Simulation summary

crystal  symmetry  method  result
trigonal indium aluminum arsenide (In₂AlAs₃)  #156  vdW-DF2  volume of the conventional unit cell 180.6 Å³; number of atoms in the cell 6; volume per atom 30.10 Å³
orthorhombic Nb₁₁Ru intermetallic  #71  DFT-PBEsol  volume of the conventional unit cell (24 atoms) 408.7 Å³
trigonal titanium bromide (TiBr₂)  #164  r2SCAN+U+rVV10  volume of the conventional unit cell 81.60 Å³; number of formula units Z 1; volume per atom 27.20 Å³
orthorhombic niobium manganese iron silicide (Nb₂MnFe₂Si)  #63  DFT-r2SCAN  volume of the conventional unit cell (24 atoms) 322.1 Å³; volume per atom 13.42 Å³
BiPbGeTaO6  F-43m  PET-OMat-S (machine-learned potential)  volume of the conventional unit cell 621.2 Å³; number of formula units Z 4
Pt3Mg  Pm-3m  PET-OMat-S (machine-learned potential)  volume of the conventional unit cell (Z = 1) 62.05 Å³
rhombohedral TiMo₂Si₂C₅  #160  DFT-PBEsol  volume of the conventional unit cell (hexagonal axes) 349.4 Å³; number of formula units Z 3
tetragonal calcium aluminum vanadium oxide (Ca₂AlVO₆)  #88  DFT-r2SCAN  volume of the conventional unit cell 1923 Å³; number of formula units Z 16
trigonal Ga₂₃Si₂As₁₂P₁₁  #156  DFT-HSE06  volume of the conventional unit cell (48 atoms) 1039 Å³; volume per atom 21.64 Å³
cubic lanthanum tin oxide (La₃SnO)  #221  DFT-PBEsol  volume of the conventional unit cell 124.3 Å³; number of formula units Z 1
hexagonal hafnium beryllium boride (HfBeB)  #187  r2SCAN+rVV10  volume of the conventional unit cell (Z = 1) 33.54 Å³
InGa2Sb3  I-4m2  DFT (LDA)  volume of the conventional unit cell (12 atoms) 354.2 Å³
triclinic Ga₂TeSH₂  #1  PET-OMat-S+D3(BJ) (machine-learned potential)  volume of the conventional unit cell (12 atoms) 253.8 Å³; volume per atom 21.15 Å³
orthorhombic indium gallium aluminum phosphide (InGaAlP₃)  #44  DFT-PBE  volume of the conventional unit cell 271.0 Å³; number of formula units Z 2
tetragonal lead tin germanide (Pb₂SnGe)  #115  WC  volume of the conventional unit cell 138.4 Å³; number of formula units Z 1; volume per atom 34.61 Å³
orthorhombic Ni₅PtZn₆ intermetallic  #65  DFT-r2SCAN  volume of the conventional unit cell 289.2 Å³; number of atoms in the cell 24